Calculated properties

When the Cu-Ag compound CuAg₄ (P4/nmm, #129) is calculated with DFT (r2SCAN), the NN Cu–Cu separation is 2.46 angstrom, the nearest-neighbour Cu–Ag distance is 2.69 angstrom and the NN Ag–Ag separation is 2.89 angstrom.

When the potassium mercury palladium fluoride KHgPdF₆ (C2, #5) is calculated with DFT (r2SCAN), the nearest-neighbour Pd–F distance is 1.96 angstrom, the nearest-neighbour Hg–F distance is 2.22 angstrom and the nearest-neighbour K–F distance is 2.64 angstrom.

When TlPdTe (C2/m) is calculated with r²SCAN+rVV10, the nearest-neighbour Pd–Te distance is 2.62 angstrom and the nearest-neighbour Tl–Pd distance is 2.87 angstrom.

We ran r²SCAN+rVV10 on the potassium silver uranium sulfide K₂AgU₃S₈ (Cm, #8) and found that its nearest-neighbour Ag–S distance is 2.57 angstrom, its nearest-neighbour U–S distance is 2.64 angstrom and its nearest-neighbour K–S distance is 3.13 angstrom.

When the Ba-Rh-Bi compound Ba₆RhBi₂ (P2₁/c, #14) is calculated with r²SCAN+rVV10, the nearest-neighbour Ba–Rh distance is 2.94 angstrom and the nearest-neighbour Ba–Bi distance is 3.55 angstrom.

When SnH₂F₄ (Cc, #9) is calculated with r²SCAN+rVV10, the nearest-neighbour H–F distance is 1.03 angstrom and the nearest-neighbour Sn–F distance is 2.08 angstrom.

When the Ni-Cu-Bi compound NiCuBi₂ (P3̄m1, #164) is calculated with DFT (r2SCAN), the nearest-neighbour Ni–Cu distance is 2.61 angstrom and the nearest-neighbour Ni–Bi distance is 2.73 angstrom.

When TaVMo2 (P4/mmm) is calculated with DFT (r2SCAN), the nearest-neighbour V–Mo distance is 2.68 angstrom and the nearest-neighbour Ta–Mo distance is 2.76 angstrom.

We ran DFT (r2SCAN) on the Ti-Ir-Zn compound TiIrZn₃ (P2₁/m, #11) and found that its NN Zn–Zn separation is 2.45 angstrom, its nearest-neighbour Ti–Ir distance is 2.48 angstrom and its nearest-neighbour Ir–Zn distance is 2.60 angstrom.

We ran r²SCAN+rVV10 on the rubidium neptunium tin telluride RbNpSnTe₃ (P2₁/m, #11) and found that its nearest-neighbour Sn–Te distance is 2.84 angstrom, its nearest-neighbour Np–Te distance is 3.12 angstrom and its nearest-neighbour Rb–Te distance is 3.62 angstrom.

When Y4SbPTe2 (P2/m) is calculated with r²SCAN+rVV10, the nearest-neighbour Y–P distance is 2.82 angstrom, the nearest-neighbour Y–Sb distance is 2.99 angstrom and the nearest-neighbour Y–Te distance is 3.07 angstrom.

We ran DFT (r2SCAN) on K6U5O15(AsO4)2 (P21/c) and found that its nearest-neighbour As–O distance is 1.65 angstrom, its nearest-neighbour U–O distance is 1.82 angstrom and its nearest-neighbour K–O distance is 2.55 angstrom.

When Ti₂CSe (P6₃/mmc, #194) is calculated with DFT (r2SCAN), the nearest-neighbour Ti–C distance is 2.17 angstrom and the nearest-neighbour Ti–Se distance is 2.62 angstrom.

When Lu₂O₂(O₂) (C2/m, #12) is calculated with DFT (r2SCAN), the NN O–O separation is 1.47 angstrom and the nearest-neighbour Lu–O distance is 2.20 angstrom.

We ran r²SCAN+rVV10 on C₉H₁₃N₄NdO₉ (P1̄, #2) and found that its nearest-neighbour O–H distance is 0.96 angstrom, its nearest-neighbour C–H distance is 1.08 angstrom, its nearest-neighbour C–O distance is 1.26 angstrom, its NN N–N separation is 1.31 angstrom, its nearest-neighbour C–N distance is 1.34 angstrom and its NN C–C separation is 1.39 angstrom.

We ran DFT (r2SCAN) on the Sr-Ca-Mg compound Sr₄CaMg (P4/mmm, #123) and found that its nearest-neighbour Sr–Mg distance is 3.63 angstrom and its nearest-neighbour Sr–Ca distance is 4.11 angstrom.

We ran DFT (r2SCAN) on the titanium tungsten silicide TiW₄Si₁₀ (I4/mmm, #139) and found that its NN Si–Si separation is 2.59 angstrom, its nearest-neighbour W–Si distance is 2.60 angstrom and its nearest-neighbour Ti–Si distance is 2.65 angstrom.

We ran r²SCAN+U on the potassium barium uranium chloride KBaUCl₆ (P3̄1c, #163) and found that its nearest-neighbour U–Cl distance is 2.78 angstrom, its nearest-neighbour Ba–Cl distance is 3.08 angstrom and its nearest-neighbour K–Cl distance is 3.19 angstrom.

When the palladium platinum fluoride PdPtF₆ (R3̄, #148) is calculated with DFT (r2SCAN), the nearest-neighbour Pt–F distance is 1.95 angstrom and the nearest-neighbour Pd–F distance is 2.16 angstrom.

When the potassium calcium plutonium bromide KCaPu₂Br₈ (P2/m, #10) is calculated with r²SCAN+U, the nearest-neighbour Ca–Br distance is 2.87 angstrom, the nearest-neighbour Pu–Br distance is 2.94 angstrom and the nearest-neighbour K–Br distance is 3.20 angstrom.

When the Sc-Ag-Al-Sn compound Sc₃AgAl₃Sn₂ (P6̄2m, #189) is calculated with DFT (r2SCAN), the nearest-neighbour Ag–Al distance is 2.66 angstrom, the nearest-neighbour Al–Sn distance is 2.78 angstrom and the nearest-neighbour Sc–Ag distance is 2.84 angstrom.

We ran DFT (r2SCAN) on the strontium rhodium phosphide SrRh₄P₂ (P4₂/mnm, #136) and found that its nearest-neighbour Rh–P distance is 2.41 angstrom and its nearest-neighbour Sr–P distance is 2.93 angstrom.

When the Ca-Pt-Ga compound CaPt₃Ga₂ (P6/mmm, #191) is calculated with DFT (r2SCAN), the nearest-neighbour Pt–Ga distance is 2.55 angstrom and the nearest-neighbour Ca–Ga distance is 3.23 angstrom.

We ran DFT (r2SCAN) on the lanthanum zirconium phosphide LaZrP₂ (R3̄m, #166) and found that its nearest-neighbour Zr–P distance is 2.71 angstrom and its nearest-neighbour La–P distance is 2.95 angstrom.

We ran DFT (r2SCAN) on the Sr-Ir-Pd-In compound SrIrPdIn₂ (P4/nmm, #129) and found that its nearest-neighbour Ir–In distance is 2.63 angstrom, its nearest-neighbour Pd–In distance is 2.67 angstrom and its nearest-neighbour Sr–Ir distance is 3.48 angstrom.